r2SCAN+rVV10 run on SnNa2TeS4 [I-4] finished: hull distance = 77 meV per atom, atomization energy per atom = 3.29 eV per atom, mass density = 3.61 g/cm³, heat of formation with spin-orbit effects included = -0.721 eV per atom
r2SCAN+rVV10 run on PuCaCs2Br6 [Fm-3m] finished: hull distance = 29 meV per atom, atomization energy per atom = 3.70 eV per atom, mass density = 4.47 g/cm³
r2SCAN run on Sm2SCl4 [C2/c] (remark: 4f levels left out) finished: hull distance = 2 meV per atom, mass density = 4.61 g/cm³
r2SCAN+U run on O3-CrLiO2 finished: hull distance = 0.0 meV per atom, mass density = 4.33 g/cm³
r2SCAN run on LiTlPu2O8 [Cmmm] finished: hull distance = 69 meV per atom, atomization energy per atom = 4.92 eV per atom, mass density = 8.55 g/cm³, heat of formation with spin-orbit effects included = -2.247 eV per atom
r2SCAN+rVV10 run on C28H20CuN6O8S2 [P-1] finished: hull distance = 314 meV per atom, atomization energy per atom = 5.15 eV per atom, mass density = 1.66 g/cm³
r2SCAN+rVV10 run on CsSiHTeSe [Cm] finished: hull distance = 44 meV per atom, atomization energy per atom = 3.25 eV per atom, mass density = 4.02 g/cm³, heat of formation with spin-orbit effects included = -0.624 eV per atom
r2SCAN+rVV10 run on Nb3SeI4Br3 [P3m1] finished: hull distance = 0.0 meV per atom, atomization energy per atom = 3.95 eV per atom, mass density = 5.73 g/cm³, heat of formation with spin-orbit effects included = -0.918 eV per atom
r2SCAN run on InAsO3 [Pnma] finished: hull distance = 43 meV per atom, atomization energy per atom = 4.27 eV per atom, mass density = 6.30 g/cm³
r2SCAN+U run on Ba4Sr2La2Co4O15 [Cc] finished: hull distance = 0.0 meV per atom, mass density = 5.93 g/cm³
r2SCAN+rVV10 run on Tl2(SeH)I [P21/m] finished: hull distance = 14 meV per atom, atomization energy per atom = 2.66 eV per atom, mass density = 7.01 g/cm³, heat of formation with spin-orbit effects included = -0.365 eV per atom
r2SCAN run on CdSeO4·H2O [P21/c] finished: hull distance = 0.0 meV per atom, atomization energy per atom = 3.52 eV per atom, mass density = 4.35 g/cm³
r2SCAN+rVV10 run on In2Tl3Br5 [C2/m] finished: hull distance = 51 meV per atom, atomization energy per atom = 2.79 eV per atom, mass density = 5.79 g/cm³, heat of formation with spin-orbit effects included = -0.764 eV per atom
r2SCAN+rVV10 run on Ba2AtBr3 [P-4m2] finished: hull distance = 89 meV per atom, mass density = 4.90 g/cm³, heat of formation with spin-orbit effects included = -2.267 eV per atom
r2SCAN+rVV10 run on In4SnTe7 [Pmn21] finished: hull distance = 37 meV per atom, atomization energy per atom = 2.99 eV per atom, mass density = 5.40 g/cm³, heat of formation with spin-orbit effects included = -0.355 eV per atom
r2SCAN run on IrBaNaF6 [P312] finished: hull distance = 51 meV per atom, atomization energy per atom = 4.50 eV per atom, mass density = 5.10 g/cm³, heat of formation with spin-orbit effects included = -2.790 eV per atom
r2SCAN+U run on TaCrSr2O6 [Fm-3m] finished: hull distance = 0.0 meV per atom, mass density = 6.80 g/cm³, heat of formation with spin-orbit effects included = -3.207 eV per atom
r2SCAN+U run on Sr2ScUO6 [P21/c] finished: hull distance = 0.0 meV per atom, mass density = 6.41 g/cm³
r2SCAN+U run on NiSbO4 [Imma] finished: hull distance = 216 meV per atom, mass density = 5.44 g/cm³, heat of formation with spin-orbit effects included = -1.200 eV per atom
r2SCAN+U run on Ti4Lu3O12 [Pnma] finished: hull distance = 0.0 meV per atom, mass density = 7.11 g/cm³
r2SCAN+U run on K3Cr(CO3)(PO4) [P21/m] finished: hull distance = 66 meV per atom, mass density = 2.92 g/cm³
r2SCAN+rVV10 run on C3H7NO2 [Pna21] finished: hull distance = 75 meV per atom, atomization energy per atom = 4.38 eV per atom, mass density = 1.48 g/cm³
r2SCAN+U run on AlCuCsF6 [Imma] finished: hull distance = 0.0 meV per atom, mass density = 4.35 g/cm³
r2SCAN+rVV10 run on SnP2O6F2 [P-3] finished: hull distance = 0.0 meV per atom, atomization energy per atom = 5.11 eV per atom, mass density = 3.62 g/cm³, heat of formation with spin-orbit effects included = -2.436 eV per atom